Ru (Fm-3m)
functional: DFT (r2SCAN)
unit cell volume (4 atoms): 54.46 Å³

CuMnLaGe₂ (I4̄m2)
functional: DFT (r2SCAN)
unit cell volume: 189.4 Å³
number of formula units Z: 2